Computed values

| Crystal | Symmetry | Method | Remark | Result |
|---|---|---|---|---|
| non-crystalline Al0.74Hf0.16Lu0.1Ox | - | r²SCAN+rVV10 | a learned potential made the glass | material density 5.12 g/cc |
| ordered In0.8Ga0.2P | I-4 | DFT-LDA | without LO-TO splitting | maximum zone-center phonon frequency (no LO-TO splitting) 361 cm-1 |